DFT results

La2Pt3Al5 in Ibam / r2SCAN / field gradient Vzz (La) 3.07 ×10²¹ V/m² / quadrupole coupling size (La) 15.3 MHz / highest NQR line (La) 3.28 MHz
ordered Cd0.5Hg0.5Se0.25S0.5Te0.25 in Pm / HSE06 / calculated band gap 0.58 eV
Hf3MnN in Cmcm / r2SCAN / elastic constant (C11) 295 GPa / elastic constant (C12) 92.7 GPa / elastic constant (C13) 61.7 GPa / elastic constant (C22) 229 GPa / elastic constant (C23) 89.3 GPa / elastic constant (C33) 223 GPa
Cu3Co3Te2O16 in P1 / r2SCAN+U / electron density of states mass 7.5 m_e / effective density of conduction states at 300 K 5.1e+20 per cm³ / distance to the next conduction band of its spin 0.01 eV / distance to the conduction bottom of the other spin 0.03 eV / hole mass 6.7 m_e / hole density of states mass 5.4 m_e
Sr2Pd3PtBi4 in P-4m2 / r2SCAN+rVV10 / colour CIELAB (L*) 73 / colour CIELAB (a*) 5 / colour CIELAB (b*) 9 / colour CIELAB (C*) 10
tetragonal iron disilicide, ε_[001] = +2%, uniaxial / rVV10 / density of states within about 0.2 eV of the Fermi level 0.440 states/eV per atom / mean Fermi velocity 2.447 10⁵ m/s / energy relative to the unstrained cell 5.877 meV/atom / uniaxial stress, positive in tension 7.350 GPa
HfZr2S6 in P-3m1 / PBEsol / volume 18.4 Å³/atom
YCo2GaC in Cmcm / r2SCAN / density 7.00 g/cm³ / energy above competing phases 39 meV/atom / cohesive energy 5.14 eV/atom / states at Fermi level 0.53 per eV per atom
Y4Rh3Pd in P4/mmm / r2SCAN / interband ε2 (0.5 eV) 71 / interband ε2 (0.75 eV) 41 / interband ε2 (1 eV) 28 / interband ε2 (1.25 eV) 21 / interband ε2 (1.5 eV) 15 / interband ε2 (2 eV) 8.8
TaPt3 in Pmmn / PET-OMat-S (machine-learned potential) / shear modulus (Hill average) 97.61 GPa / Young's modulus (Hill average) 259.9 GPa / Poisson's ratio (Hill average) 0.331 / longitudinal speed of sound in a polycrystal 4.392 km/s / transverse speed of sound in a polycrystal 2.207 km/s / elastic Debye temperature 293.2 K
crystalline RhTa on amorphous HfO2 with 4.5 O/nm² between them / r2SCAN with HSE06 band edges (remark: a learned potential made the glass; doubtful) / hole barrier 3.448 eV
FePS in P2/m / r2SCAN / formation energy -0.41 eV/atom